Computed values

BLYP+D3 gives NaLi3O4 (C2/m) (remark: doubtful: it includes the strain energy of another functional's geometry) an enthalpy of formation of -1.7 eV per atom.
r²SCAN gives Ni₂GeS₄ (Fd3̄m, cubic) (-3% (001) biaxial strain) a ρ of 4.541 g/cm3, a mean distance to the closest neighbouring atom of 2.294 Å, a minimum first-shell coordination distance d_min of S of 2.288 Å, a longest center-to-vertex distance in the S coordination polyhedron of 2.413 Å and a perpendicular strain ε⊥ along the (001) normal of 6.039 %.